Simulation summary

Cu2Pt3Ba (space group P6/mmm) | r2SCAN | total DOS at the Fermi energy calculated with SOC 0.43 per eV per atom
WMoTe3Se (space group P-6m2) | r2SCAN+rVV10 | total DOS at the Fermi energy calculated with SOC 0.014 per eV per atom